DFT results

According to r2SCAN, tetragonal CeBaK₂F₈ (I-4m2, no. 119) has an average Bader volume per K atom of 18.7 Å^3, an average Bader volume per Ba atom of 24.1 Å^3, an average Bader volume per Ce atom of 15.1 Å^3 and an average Bader volume per F atom of 15.7 Å^3.

At the r2SCAN+rVV10 level, monoclinic C₁₃SbN₂H₁₁Br₂ (Cm, no. 8) shows an average Bader volume per N atom of 13.1 Å^3, an average Bader volume per H atom of 6.6 Å^3, an average Bader volume per C atom of 10.7 Å^3, an average Bader volume per Sb atom of 21.9 Å^3 and an average Bader volume per Br atom of 41.2 Å^3.

At the r2SCAN+rVV10 level, tetragonal InCs₄Br₅ (I4, no. 79) shows an average Bader volume per Cs atom of 40.6 Å^3, an average Bader volume per In atom of 36.6 Å^3 and an average Bader volume per Br atom of 45.9 Å^3.

At the r2SCAN level, monoclinic V₅NaS₈ (Cm, no. 8) shows an average Bader volume per Na atom of 10.9 Å^3, an average Bader volume per V atom of 9.5 Å^3 and an average Bader volume per S atom of 24.1 Å^3.

At the r2SCAN level, HfFe4B2 (P42/mnm) shows an average Bader volume per Hf atom of 12.4 Å^3, an average Bader volume per Fe atom of 10.8 Å^3 and an average Bader volume per B atom of 10.0 Å^3.

According to r2SCAN, orthorhombic GaFe₂Sc (Pmma, no. 51) has an average Bader volume per Sc atom of 11.9 Å^3, an average Bader volume per Fe atom of 14.1 Å^3 and an average Bader volume per Ga atom of 21.7 Å^3.

According to r2SCAN, rhombohedral NpPa₃K₄N₈ (R-3m, no. 166) has an average Bader volume per K atom of 20.0 Å^3, an average Bader volume per Pa atom of 17.6 Å^3, an average Bader volume per Np atom of 17.1 Å^3 and an average Bader volume per N atom of 16.7 Å^3.

At the r2SCAN level, hexagonal Ga₃RhY₈ (P6₃mc, no. 186) shows an average Bader volume per Y atom of 19.2 Å^3, an average Bader volume per Rh atom of 39.3 Å^3 and an average Bader volume per Ga atom of 38.8 Å^3.

At the r2SCAN+U level, sillenite CrBi₁₂O₂₀ shows an average Bader volume per Bi atom of 19.8 Å^3, an average Bader volume per Cr atom of 8.1 Å^3 and an average Bader volume per O atom of 14.2 Å^3.

At the r2SCAN level, KAg3F4 (Pm-3n) shows an average Bader volume per K atom of 18.4 Å^3, an average Bader volume per Ag atom of 20.8 Å^3 and an average Bader volume per F atom of 13.9 Å^3.

According to r2SCAN+U, monoclinic Co₇Te₄O₁₂Br₆ (C2/c, no. 15) has an average Bader volume per Co atom of 10.4 Å^3, an average Bader volume per Te atom of 21.0 Å^3, an average Bader volume per Br atom of 36.0 Å^3 and an average Bader volume per O atom of 13.6 Å^3.

According to r2SCAN+U, triclinic VNa₄O₄ (P-1, no. 2) has an average Bader volume per Na atom of 8.9 Å^3, an average Bader volume per V atom of 8.8 Å^3 and an average Bader volume per O atom of 19.5 Å^3.

At the r2SCAN level, monoclinic ordered ScSn₀.₅Ge₀.₅ (P2₁/m, no. 11) shows an average Bader volume per Sc atom of 12.6 Å^3, an average Bader volume per Sn atom of 32.2 Å^3 and an average Bader volume per Ge atom of 28.3 Å^3.

At the r2SCAN+rVV10 level, monoclinic AuRbS₃ (C2/c, no. 15) shows an average Bader volume per Rb atom of 27.7 Å^3, an average Bader volume per Au atom of 29.2 Å^3 and an average Bader volume per S atom of 25.7 Å^3.

At the r2SCAN level, monoclinic GaNiY₂ (P2₁/m, no. 11) shows an average Bader volume per Y atom of 17.4 Å^3, an average Bader volume per Ni atom of 24.9 Å^3 and an average Bader volume per Ga atom of 27.8 Å^3.

According to r2SCAN+rVV10, monoclinic Ag₂Br₄Cl (C2/m, no. 12) has an average Bader volume per Ag atom of 19.0 Å^3, an average Bader volume per Br atom of 32.3 Å^3 and an average Bader volume per Cl atom of 25.2 Å^3.

At the r2SCAN level, tetragonal Pd₆CoMg (P4/mmm, no. 123) shows an average Bader volume per Mg atom of 5.3 Å^3, an average Bader volume per Co atom of 11.0 Å^3 and an average Bader volume per Pd atom of 16.9 Å^3.

According to r2SCAN, orthorhombic Rh₃MgSr₃ (Cmcm, no. 63) has an average Bader volume per Sr atom of 20.5 Å^3, an average Bader volume per Mg atom of 9.8 Å^3 and an average Bader volume per Rh atom of 33.7 Å^3.

At the r2SCAN+U level, orthorhombic USr₂O₄ (Pbam, no. 55) shows an average Bader volume per Sr atom of 17.1 Å^3, an average Bader volume per U atom of 17.6 Å^3 and an average Bader volume per O atom of 15.9 Å^3.

According to r2SCAN+rVV10, monoclinic Sb₂OTe₂ (C2/m, no. 12) has an average Bader volume per Sb atom of 24.4 Å^3, an average Bader volume per O atom of 14.3 Å^3 and an average Bader volume per Te atom of 37.7 Å^3.

According to r2SCAN, orthorhombic BiB₃O₆ has an average Bader volume per Bi atom of 17.0 Å^3, an average Bader volume per B atom of 1.2 Å^3 and an average Bader volume per O atom of 11.3 Å^3.

At the r2SCAN level, tetragonal Cu₃Rh₄Sb (I4/mmm, no. 139) shows an average Bader volume per Rh atom of 15.6 Å^3, an average Bader volume per Cu atom of 10.7 Å^3 and an average Bader volume per Sb atom of 14.8 Å^3.

According to r2SCAN+rVV10, TaMoSe2S2 (P-6m2) has an average Bader volume per Ta atom of 12.6 Å^3, an average Bader volume per Mo atom of 13.8 Å^3, an average Bader volume per Se atom of 24.0 Å^3 and an average Bader volume per S atom of 23.1 Å^3.

At the r2SCAN level, cubic Ti₄MnSe₈ (F-43m, no. 216) shows an average Bader volume per Mn atom of 14.7 Å^3, an average Bader volume per Ti atom of 10.1 Å^3 and an average Bader volume per Se atom of 30.1 Å^3.

According to r2SCAN, hexagonal In₅PdLa₃ (P-62m, no. 189) has an average Bader volume per La atom of 24.9 Å^3, an average Bader volume per Pd atom of 24.7 Å^3 and an average Bader volume per In atom of 28.8 Å^3.

According to r2SCAN, monoclinic GaZn₁₁Sr (C2/m, no. 12) has an average Bader volume per Sr atom of 17.9 Å^3, an average Bader volume per Zn atom of 15.7 Å^3 and an average Bader volume per Ga atom of 17.3 Å^3.

At the r2SCAN level, half-Heusler PtHfGe (F-43m, no. 216) shows an average Bader volume per Hf atom of 13.9 Å^3, an average Bader volume per Pt atom of 24.7 Å^3 and an average Bader volume per Ge atom of 19.2 Å^3.

At the r2SCAN level, BaSiO3 (P21/c) shows an average Bader volume per Ba atom of 24.1 Å^3, an average Bader volume per Si atom of 2.9 Å^3 and an average Bader volume per O atom of 16.7 Å^3.

At the r2SCAN level, orthorhombic Ga₆Co₆Zr (Immm, no. 71) shows an average Bader volume per Zr atom of 14.2 Å^3, an average Bader volume per Co atom of 12.3 Å^3 and an average Bader volume per Ga atom of 14.3 Å^3.

At the r2SCAN+rVV10 level, monoclinic PdSeO₃ (C2/m, no. 12) shows an average Bader volume per Pd atom of 17.6 Å^3, an average Bader volume per Se atom of 15.4 Å^3 and an average Bader volume per O atom of 13.2 Å^3.

At the r2SCAN level, tetragonal Ga₈MnZr₂ (P4/mmm, no. 123) shows an average Bader volume per Zr atom of 14.9 Å^3, an average Bader volume per Mn atom of 12.5 Å^3 and an average Bader volume per Ga atom of 17.8 Å^3.

At the r2SCAN+rVV10 level, monoclinic YNaK₂Cl₆ (P2₁/c, no. 14) shows an average Bader volume per K atom of 21.3 Å^3, an average Bader volume per Na atom of 8.9 Å^3, an average Bader volume per Y atom of 13.7 Å^3 and an average Bader volume per Cl atom of 34.7 Å^3.